La2Mn2Co15 (space group R-3m) was studied in r²SCAN, where its nearest neighbours (Co–Co) equals 2.37 Å, its nearest neighbours (Mn–Mn) equals 2.56 Å and its nearest neighbours (La–Co) equals 2.97 Å.
Within PET-OMat-S (machine-learned potential), Ti4Bi2Sb5As (space group Amm2) (-1.2% biaxial strain in the (010) plane) is found to have an energy relative to the unstrained cell of 3.743 meV/atom and a mean in-plane stress, positive in tension of -2.375 GPa.